Calculated properties

Within MS2, TiAuIn₂ (space group P4/mmm) (ε_[001] = -3.6%, uniaxial) is found to have a near-Fermi-level density of states (DOS, window half-width ≈ 0.2 eV) of 0.514 states/eV per atom, a mean magnitude of the group velocity on the Fermi surface of 4.478 10⁵ m/s, an energy difference ΔE with respect to the unstrained lattice of 8.239 meV/atom and a uniaxial tensile stress (negative in compression) of -3.668 GPa.